{"compound": "CsRb2Ir3Se6", "space_group": "Cm", "system": "on the lattice of CsRb2Ir3S6", "method": "DFT-PBEsol", "lowest ω_opt(Γ) (< 0 if imaginary) [1/cm]": 69.61}
{"compound": "La4Cu3Zn", "space_group": "P4/mmm", "system": "at 8 GPa", "method": "PET-OMat-S (machine-learned potential)", "lowest ω_opt(Γ) (< 0 if imaginary) [1/cm]": 43.65}
{"compound": "Zr6MoW3", "space_group": "Amm2", "method": "DFT-r2SCAN", "lowest ω_opt(Γ) (< 0 if imaginary) [1/cm]": 49.73}
{"compound": "Ca4NBiTe", "space_group": "Cmcm", "method": "DFT-r2SCAN", "lowest ω_opt(Γ) (< 0 if imaginary) [1/cm]": 64.95, "Tr(κ_L)/3 at 300 K [W/m-K]": 3.229, "directionally averaged lattice thermal conductivity at 300 K without isotope scattering [W/m-K]": 3.251}
{"compound": "Mo2Cr3Fe", "space_group": "R-3m", "system": "+3% uniaxial strain along [11-20], other dimensions held", "method": "PET-OMat-S (machine-learned potential)", "lowest ω_opt(Γ) (< 0 if imaginary) [1/cm]": 116.1}
{"compound": "TiZrSb", "space_group": "I4mm", "method": "MACE-MPA-0 (machine-learned potential)", "lowest ω_opt(Γ) (< 0 if imaginary) [1/cm]": 133.0}
{"compound": "Nb4B2SnP", "space_group": "P-6m2", "method": "SevenNet-l3i5 (machine-learned potential)", "lowest ω_opt(Γ) (< 0 if imaginary) [1/cm]": 76.84}
{"compound": "LaWO4", "space_group": "Cmmm", "method": "DFT-r2SCAN", "lowest ω_opt(Γ) (< 0 if imaginary) [1/cm]": -84.33}
{"compound": "CuScAl4O8", "space_group": "R3m", "method": "SevenNet-0 (machine-learned potential)", "lowest ω_opt(Γ) (< 0 if imaginary) [1/cm]": 106.6}
{"compound": "EuCoGe3", "space_group": "I4mm", "method": "SevenNet-l3i5 (machine-learned potential)", "lowest ω_opt(Γ) (< 0 if imaginary) [1/cm]": 78.72}
{"compound": "BaCaBeSb2", "space_group": "Cmc21", "system": "+1.6% biaxial strain in the (100) plane", "method": "DFT-PBEsol", "lowest ω_opt(Γ) (< 0 if imaginary) [1/cm]": 53.42}
{"compound": "CdMn2SnO6", "space_group": "R3", "method": "DFT-r2SCAN", "lowest ω_opt(Γ) (< 0 if imaginary) [1/cm]": 120.7}
{"compound": "La2AlSn", "space_group": "Amm2", "method": "DFT-PBEsol", "lowest ω_opt(Γ) (< 0 if imaginary) [1/cm]": 85.60}
{"compound": "In4GaAsSb4", "space_group": "Imm2", "system": "-2.4% biaxial strain in the (001) plane", "method": "DFT-PBEsol", "lowest ω_opt(Γ) (< 0 if imaginary) [1/cm]": 29.90}
{"compound": "Pd4Ga", "space_group": "Cmmm", "method": "DFT-PBEsol", "lowest ω_opt(Γ) (< 0 if imaginary) [1/cm]": 111.4}
{"compound": "Pb4CdS3Se2", "space_group": "R3m", "method": "MACE-MPA-0 (machine-learned potential)", "lowest ω_opt(Γ) (< 0 if imaginary) [1/cm]": 25.75}